Computed values

Formula & Space group & Case & Method & Theoretical VBM–CBM gap [eV] & lab value \\
\hline
antifluorite Na2Se & Fm-3m, no. 225 & - & PBE0@PBE & 3.6 & - \\
HfSnSi2O8 & I-4m2 & - & rSCAN & 3.2 & - \\
tetragonal LaMnAsBi & I4/mmm, no. 139 & - & r²SCAN & 0.0 & - \\
monoclinic Bi3O4Br & P2/c, no. 13 & - & HSE06 & 3.5 & - \\
monoclinic Cu4La2Ca2O9 & C2/m, no. 12 & - & r2SCAN+rVV10 & 0.2 & - \\
orthorhombic GaSi3P & Pmn21, no. 31 & - & DD-RSH-CAM with spin-orbit coupling & 1.4 & - \\
PdTa2S6 & C2/m & - & PBE & 0.0 & - \\
BaSn5 & P6/mmm & on the lattice of BaAu5 & LDA & 0.0 & unstrained BaSn5 (hP6-BaSn5 type, P6/mmm): band gap = 0 eV (a metal, no gap) \\